Simulation summary

Q: What does r²SCAN give for MnC4N6 [Pnnm]?
A: The nearest neighbours (C–N) is 1.16 Å and the nearest neighbours (Mn–N) is 2.16 Å.

Q: What does r²SCAN give for Bi3O4F [P2/c]?
A: The nearest neighbours (Bi–O) is 2.08 Å and the nearest neighbours (Bi–F) is 2.63 Å.

Q: What does r²SCAN give for CrAlGe [No. 22]?
A: The nearest neighbours (Al–Ge) is 2.58 Å, the nearest neighbours (Cr–Al) is 2.58 Å and the nearest neighbours (Cr–Ge) is 2.58 Å.

Q: What does r²SCAN+rVV10 give for Cs₂MnSnS₄ [No. 70]?
A: The nearest neighbours (Sn–S) is 2.40 Å, the nearest neighbours (Mn–S) is 2.44 Å and the nearest neighbours (Cs–S) is 3.62 Å.